{"formula": "AgCuSiTe3", "sg": "Cc", "case": "temperature: 600, bands: hse06, carriers: holes, doping: 19", "xc": "phonons at Γ and the response to a field (r2SCAN)", "εs (AMSET input)": 14.6, "effective phonon energy for polar optical scattering [meV]": 21}
{"formula": "Ag2AuSn5P6", "sg": "No. 8", "xc": "phonons at Γ and the response to a field (r2SCAN)", "εs (AMSET input)": 21.3, "effective phonon energy for polar optical scattering [meV]": 14}
{"formula": "Ba2AgInO4", "sg": "No. 127", "case": "temperature: 600, bands: hse06, carriers: holes, doping: 19", "xc": "phonons at Γ and the response to a field (r2SCAN)", "εs (AMSET input)": 18.6, "effective phonon energy for polar optical scattering [meV]": 38}